Within r2SCAN+U, tetragonal CoPbNa2O4 (I-4) is found to have a net spin moment of 0.38 μ_B/atom.

Within r2SCAN+U, triclinic RuCoYb2O6 (P-1) is found to have a net spin moment of 0.10 μ_B/atom.

Within DFT-PBEsol, a (111) film of MnCs2Br6 (approximately 12 Å thick, indexed in the ordered unit cell, with Rb on the outermost Cs sites) is found to have a net spin moment of 0.33 μ_B/atom.

Within DFT-r2SCAN, orthorhombic RuInSrO5 (P212121) is found to have a net spin moment of 0.00 μ_B/atom.

triclinic NpAuCl6 (P-1) was studied in r2SCAN+rVV10, where its net spin moment equals 0.00 μ_B/atom.

tetragonal Rh2Cr (I4/mmm) was studied in DFT-r2SCAN, where its net spin moment equals 0.00 μ_B/atom.

monoclinic GaSi3C3N (Pm) was studied in DFT-r2SCAN, where its net spin moment equals 0.00 μ_B/atom.

Within DFT-r2SCAN, Ti2CoPd (P4/mmm) is found to have a net spin moment of 0.00 μ_B/atom.

monoclinic AlAuHgMgO4 (P2/m) was studied in r2SCAN+rVV10, where its net spin moment equals 0.00 μ_B/atom.

Within AM05, orthorhombic InNiCoSb (Pmma) is found to have a net spin moment of 0.19 μ_B/atom.

Within DFT-r2SCAN, tetragonal TcW6Si2 (I4/mmm) is found to have a net spin moment of 0.00 μ_B/atom.

tetragonal Nb2SiO (P4/mmm) was studied in DFT-r2SCAN, where its net spin moment equals 0.00 μ_B/atom.